DFT results

r2SCAN predicts that K3Ru2O6 (R3) has a volume of 15.9 Å³ per atom.